First-principles data

Crystal & Symmetry & Functional & Result \\
\hline
Cu$_{4}$P$_{3}$S$_{4}$ & P$\bar{1}$, No. 2 & r2SCAN & conventional cell volume (22 atoms) 400.8 Å³ \\
ZnSr$_{2}$Sb$_{2}$ & Ibam, No. 72 & PBE & unit cell volume 647.8 Å³; number of formula units Z 4; volume per atom 32.39 Å³ \\
Ta$_{2}$BiY$_{2}$LaO$_{12}$ & C2/c, No. 15 & r2SCAN & volume of the conventional unit cell 944.6 Å³; number of atoms in the cell 72 \\
CaMn2Bi2 & P21/m & r2SCAN & cell volume V (Z = 2) 264.9 Å³ \\
cobalt trifluoride (CoF$_{3}$) & Cmmm, No. 65 & r²SCAN+U & unit-cell volume (8 atoms) 109.8 Å³ \\
Pd$_{2}$La$_{2}$O$_{5}$ & P4$_{2}$/m, No. 84 & r2SCAN & unit cell volume (Z = 2) 253.3 Å³; volume per atom 14.07 Å³ \\
BaSiN$_{2}$ & I$\bar{4}$2d, No. 122 & HISS & unit cell volume 226.5 Å³; number of atoms in the cell 16 \\
Sn$_{3}$CrP$_{4}$ & R$\bar{3}$m, No. 166 & r²SCAN+rVV10 & unit-cell volume (hexagonal axes, 24 atoms) 471.6 Å³ \\